Simulation summary

r²SCAN predicts that CaO7Ti2Zr (P-1) has a phonon mean free path at 50% cumulative lattice thermal conductivity at 300 K (BTE, r2SCAN) of 13.9 nm, a four-phonon (4ph) share of scattering among the phonons responsible for heat transport at 300 K from the Peierls–Boltzmann equation in r2SCAN of 11.0 % and a lattice thermal conductivity along the most conductive direction at 300 K (BTE, r2SCAN) of 2.78 W/(m·K).
r²SCAN gives Fe5O16P4 (P-1) a phonon mean free path at 50% cumulative lattice thermal conductivity at 300 K (BTE, r2SCAN) of 24.6 nm and a four-phonon (4ph) share of scattering among the phonons responsible for heat transport at 300 K from the Peierls–Boltzmann equation in r2SCAN of 15.0 %.